DFT (r2SCAN) predicts that La2WN3 (Immm) has a density of 8.77 g/cm³, an energy above competing phases of 55 meV/atom, a cohesive energy of 6.33 eV/atom and a states at Fermi level of 0.38 per eV per atom. PET-OMat-S (machine-learned potential) predicts that Ni<sub>6</sub>CoSb (P4/mmm) has a shear modulus (Hill average) of 68.21 GPa, a Young's modulus (Hill average) of 181.4 GPa, an elastic constant C11 of 253.5 GPa, an elastic constant C12 of 136.9 GPa, an elastic constant C13 of 149.3 GPa and an elastic constant C33 of 221.6 GPa. PET-OMat-S (machine-learned potential) gives CoIrTiGe (I-4m2) (uniaxial [001] strain of +1%) a lowest optical phonon at the zone centre (negative if imaginary) of 125.4 cm⁻¹. r²SCAN+rVV10 predicts that melt-quenched amorphous Al<sub>2</sub>O<sub>3</sub>-SiO<sub>2</sub>-P<sub>2</sub>O<sub>5</sub>-Li<sub>2</sub>O (36.4 mol% Al<sub>2</sub>O<sub>3</sub>, 11.6 mol% P<sub>2</sub>O<sub>5</sub> and 7 mol% Li<sub>2</sub>O, balance SiO<sub>2</sub>) (remark: a learned potential made the glass) has a density of 2.601 g/cm³, a Young's modulus of 82.514 GPa, a mean coordination of the cations of 4.170, a mean bond length of 1.724 Å and a formation energy of -2.948 eV/atom. hybrid DFT (HSE06) predicts that GeSn<sub>4</sub>C (Cm) (under 3 GPa pressure) has a theoretical band gap of 0.00 eV. DFT (r2SCAN) gives Co<sub>4</sub>YSi (P-6m2) a states at the Fermi level of 0.58 per eV per atom. HSE03 gives a (110)-oriented Mo<sub>4</sub>Nb<sub>5</sub> surface (I4/mmm) (thickness t = 13.6 Å) a work function of 4.57 eV. r²SCAN+U predicts that MoTi<sub>4</sub>Sr<sub>5</sub>O<sub>15</sub> (Cmmm) has an elastic constant (C44) of 107 GPa, an elastic constant (C55) of 110 GPa and an elastic constant (C66) of 118 GPa. DFT (r2SCAN) predicts that NiFe<sub>3</sub> (P4/mmm) has a magnetisation of 2.33 T and a spin polarisation at Fermi level of -64 %. DFT (r2SCAN) gives MoY<sub>2</sub>SiO<sub>8</sub> (I-4) (remark: signs depend on the cell's orientation) a Pockels coefficient (r41) of -2.84 pm/V, a Pockels coefficient (r63) of -2.17 pm/V, a Pockels coefficient (r51) of 1.58 pm/V and a Pockels coefficient (r13) of 1.23 pm/V. DFT (r2SCAN) predicts that ZnNi<sub>3</sub>Sr<sub>2</sub>As<sub>4</sub> (P-4m2) has a reflectance (450 nm) of 34 %, a reflectance (550 nm) of 28 %, a reflectance (633 nm) of 35 % and a reflectance (650 nm) of 38 %. DFT (PBEsol) predicts that Sn<sub>2</sub>Ga<sub>2</sub>SrBa (P4mm) has a volume of 29.6 Å³/atom. DFT (r2SCAN) gives Tc<sub>3</sub>Ca<sub>2</sub>O<sub>8</sub> (C2/m) a field gradient Vzz (Ca) of -3.58 ×10²¹ V/m², a field gradient's asymmetry (Ca) of 0.55, a quadrupole coupling size (Ca) of 3.53 MHz and a highest NQR line (Ca) of 0.732 MHz. r²SCAN+rVV10 with HSE06 band edges predicts that an In interstitial in In<sub>2</sub>Zn<sub>3</sub>Se<sub>6</sub> (R3) (growth conditions giving the lowest defect formation energy) (remark: further charges may be stable) has a formation energy with Fermi level at valence band top (charge +1) of 0.79 eV. r²SCAN+U predicts that VMg<sub>14</sub>CaO<sub>16</sub> (Pmmm) has a net magnetic moment of 0.00 μB/atom. hybrid DFT (HSE06) gives a neutral Si vacancy defect (site 3 of 7) in Sn<sub>8</sub>Si<sub>7</sub>C (P1) (supercell size: 32 atoms, reference: pure elements) (remark: doubtful: it includes the strain energy of another functional's geometry) a formation energy of 0.45 eV. r²SCAN+U gives NpInCsCl<sub>6</sub> (P312) an electrons per atom (filled shells, Cs 5p) of 6.0, a band centre from the valence band top (filled shells, Cs 5p) of -7.26 eV, an electrons per atom (filled shells, In 5s) of 1.9, a band centre from the valence band top (filled shells, In 5s) of -1.64 eV, an electrons per atom (filled shells, In 5p) of 0.7 and an electrons per atom (filled shells, Np 6d) of 2.1. r²SCAN+U gives NpKGeBr<sub>6</sub> (P-31c) a magnetisation of 0.14 T. SevenNet-0 (machine-learned potential) gives RuGaO3 (R-3) a lowest optical phonon at the zone centre (negative if imaginary) of -40.33 cm⁻¹. DFT (r2SCAN) predicts that Ir<sub>2</sub>W (Pnma) has a states at Fermi level with spin-orbit coupling of 0.21 per eV per atom and a cohesive energy with spin-orbit coupling of 7.15 eV/atom. PBEsol + SOC gives Au<sub>2</sub>LaSi<sub>2</sub> (I4/mmm) a resistivity at 300 K (a) of 20 μΩ cm and a resistivity at 300 K (c) of 16 μΩ cm. PET-OMat-S (machine-learned potential) predicts that GaMgNiRu (F-43m) has a longitudinal speed of sound in a polycrystal of 5.609 km/s, a transverse speed of sound in a polycrystal of 3.047 km/s and an elastic Debye temperature of 423.6 K. r²SCAN+rVV10 gives GaPtMg<sub>2</sub> (P6<sub>3</sub>/mmc) a shear modulus of 55 GPa and a Young's modulus of 138 GPa. r²SCAN with HSE06 band edges gives Y on Th's site in Rb4ThMo4O16 (C2/c) a zero phonon line (electron capture at charge 0) of 3.71 eV, a relaxation energy (electron capture at charge 0) of 1.36 eV, a mean phonon energy (electron capture at charge 0) of 52 meV, a classical barrier to nonradiative capture (electron capture at charge 0) of 1.02 eV, an emission peak if radiative (electron capture at charge 0) of 2.35 eV and an emission width at 300 K (electron capture at charge 0) of 0.72 eV. r²SCAN + SOC gives Ir<sub>2</sub>RuNi<sub>2</sub> (Immm) an orbital moments (spins along b, Ru) of -0.002 μB. r²SCAN+rVV10 predicts that KAgMnTe2 (P4/nmm) has a largest atomic moment of 4.16 μB, a magnetisation of 0.00 T, a size of the spin polarisation at Fermi level of 0.00 % and a lead of parallel spins over the best other order of -208 meV per magnetic atom. DFT (r2SCAN) predicts that Ga<sub>2</sub>InSr<sub>2</sub> (P4/mbm) has an interband ε2 (3 eV) of 6.9 and an interband ε2 (5 eV) of 4.7. r²SCAN+U gives a (10-1)-oriented KMnF<sub>4</sub>·H<sub>2</sub>O surface (C2/c) (H-terminated, with HO beneath) a surface energy of 0.18 J/m2. r²SCAN+rVV10 shifted to the HSE06 gap predicts that C14H8Se2 (P21/c) has a refractive index at 589 nm (nearly perpendicular to the ab plane) of 1.80, a refractive index at 589 nm (along b) of 2.17 and a refractive index at 589 nm (at 9° from a) of 2.54. DFT (r2SCAN) gives a (0001)-oriented Sn<sub>3</sub>CuZr<sub>5</sub> surface (P6<sub>3</sub>/mcm) (terminated by half a layer of Zr<sub>2</sub>Cu, with Zr<sub>3</sub>Sn<sub>3</sub> beneath) an outer atoms move out from slab middle (Zr) of -0.21 Å and an outer atoms move out from slab middle (Cu) of -0.27 Å. r²SCAN+rVV10 with HSE06 band edges predicts that a tetragonal YSi<sub>2</sub>(103)/zircon-type ZrSiO<sub>4</sub>(110) Schottky contact (remark: this method failed a lab check: a barrier's change between two metals on one substrate) has an electron barrier of 1.79 eV and a hole barrier of 4.70 eV. r²SCAN+U gives α-VO(TeO3) (P21/c) (at 300 K) a frequency below which heat is carried (50%) of 55 cm-1 and a frequency below which heat is carried (90%) of 178 cm-1.